First-principles data

Crystal & Symmetry & Case & Method & Remark & Result \\
\hline
Ni(111) bonded to ZrO2-terminated cubic perovskite-type BaZrO3(001) & - & - & r²SCAN+rVV10 with HSE06 band edges & - & n-SBH 1.75 eV \\
TiS5 & Cmcm, no. 63 & electrons as charge carriers & r²SCAN with spin–orbit coupling & The undoped crystal's own electrons and holes change the coefficient by 10 μV/K or more up to 10¹⁹ per cm³ at 300 K, up to 10²⁰ at 600 K and up to 10²⁰ at 900 K, and the second set's often at heavier doping and lower temperature too. Those values hang on the gap, and on giving electrons and holes the same relaxation time. r2SCAN usually makes a gap too narrow. HSE06 gives these bands a gap of 0.06 eV & 600 K Seebeck coefficient when doped to 1e+18 carriers per cubic centimeter -17 μV K⁻¹; 600 K Seebeck coefficient when doped to 1e+19 carriers per cubic centimeter -54 μV K⁻¹; 600 K Seebeck coefficient when doped to 1e+20 carriers per cubic centimeter -99 μV K⁻¹; 600 K Seebeck coefficient when doped to 1e+21 carriers per cubic centimeter -42 μV K⁻¹ \\